Computed values

Crystal	Symmetry	Theory	Mean distance from V to its 4 nearest neighbours [Å]
Ca3V2O8	C2/m	hybrid DFT (HSE06)	1.698